Computed values

YNi₃Be₂ intermetallic (space group P6/mmm) by r²SCAN -> unit cell volume (6 atoms) 72.96 Å³, volume per atom 12.16 Å³
SnGe (tin germanide) (space group C2/m) by PBEsol -> volume of the unit cell 180.6 Å³, number of formula units Z 4